Crystal & Symmetry & Theory & Result \\
\hline
Cu$_{2}$Si$_{2}$U & I4/mmm, no. 139 & DFT-r2SCAN & volume of the unit cell (Z = 2) 158.9 Å³ \\
Li$_{2}$S$_{3}$Ti & C2/c, no. 15 & r2SCAN+rVV10 & volume of the unit cell (48 atoms) 776.6 Å³ \\
La3SmAl2 & Fmm2 & DFT-r2SCAN & unit cell volume 705.6 Å³; number of atoms in the cell 24; volume per atom 29.40 Å³ \\
Cr$_{3}$Ni$_{3}$Pd & Cm, no. 8 & DFT-r2SCAN & volume of the unit cell 173.6 Å³; number of atoms in the cell 14 \\
zinc-blende GaSb & - & rev-vdW-DF2 & unit-cell volume 241.3 Å³; number of formula units Z 4; volume per atom 30.16 Å³ \\
MoRh & P4/mmm, no. 123 & DFT-r2SCAN & unit cell volume (Z = 1) 28.97 Å³; volume per atom 14.49 Å³ \\
TaCo4Cu & F-43m & PET-OMat-S (machine-learned potential) & unit cell volume 287.8 Å³; number of atoms in the cell 24 \\
LaSi$_{2}$SrZn$_{2}$ & P$\bar{3}$m1, no. 164 & WC & unit-cell volume (6 atoms) 135.5 Å³ \\
Co$_{4}$LaPd & Cmmm, no. 65 & MACE-MPA-0 (machine-learned potential) & unit-cell volume 187.4 Å³; number of atoms in the cell 12 \\
MoO$_{12}$S$_{3}$ & R$\bar{3}$, no. 148 & PET-OMAD-S (machine-learned potential) & unit cell volume (hexagonal axes, Z = 3) 471.5 Å³ \\
AlN$_{2}$Ta$_{2}$Ti & P4/nmm, no. 129 & DFT-HSE06 & cell volume (12 atoms) 148.0 Å³ \\
VMnAl & I4mm & optB88-vdW & unit cell volume (6 atoms) 76.61 Å³ \\
MgCu2-type Al$_{2}$Gd & - & DFT-r2SCAN & conventional cell volume 491.0 Å³; number of atoms in the cell 24 \\
ZrTa2C & Cmmm & r2SCAN+SOC & volume of the conventional unit cell (8 atoms) 130.0 Å³ \\
Cd$_{2}$SeTe & P3m1, no. 156 & MACE-MPA-0 (machine-learned potential) & unit-cell volume 268.5 Å³; number of formula units Z 2; volume per atom 33.56 Å³ \\
NaCuSe & Cmcm & DFT-PBEsol & volume of the conventional unit cell (Z = 4) 255.5 Å³; volume per atom 21.30 Å³ \\